Crystal & Symmetry & Case & Functional & Grain-interior phonon thermal conductivity parallel to a at 100 nm grain size [W/(m·K)] & Lattice contribution to the thermal conductivity along b within one grain of size 100 nm [W/(m·K)] & Lattice thermal conductivity κ_L of an individual 100 nm crystallite along the c axis [W/(m·K)] \\
\hline
Am4OBr6 & P63mc & at 300 K & r²SCAN+rVV10 & 0.43 & 0.43 & 0.37 \\
BaIn(BO3)F2 & P6_3/m, hexagonal & at 300 K & r2SCAN & 1.0 & 1.0 & 1.6 \\
Y2GeO5 & P2_1/c, monoclinic & at 600 K & r2SCAN & 1.6 & 2.5 & 2.2 \\
LaAuOSe & Cmme, orthorhombic & at 300 K & r2SCAN & 2.7 & 3.4 & 0.69 \\
SrCa2Sb2 & P-3m1, trigonal & at 600 K & r²SCAN+rVV10 & 1.1 & 1.1 & 1.3 \\
Sr2RhO4 & I4_1/acd, tetragonal & at 600 K & r2SCAN & 1.6 & 1.6 & 1.4 \\
Ba2Si3O8 & P21/c & at 300 K & r2SCAN & 1.1 & 2.0 & 1.1 \\
SrAl2P2 & P6_3/mmc, hexagonal & at 300 K & r2SCAN & 8.2 & 8.2 & 3.4 \\